Computed values

r²SCAN run on TaOs4 (space group I4/m) finished: volume of the unit cell = 148.4 Å³, number of formula units Z = 2
PBEsol run on NbAl2 (space group P6/mmm, hexagonal) finished: volume of the unit cell (3 atoms) = 48.04 Å³
PBEsol run on CaAl4 (space group Fmmm, orthorhombic) finished: volume of the unit cell (20 atoms) = 414.0 Å³
r²SCAN run on Ho4OsZn3 (space group Cmmm, orthorhombic) finished: volume of the unit cell (Z = 2) = 340.3 Å³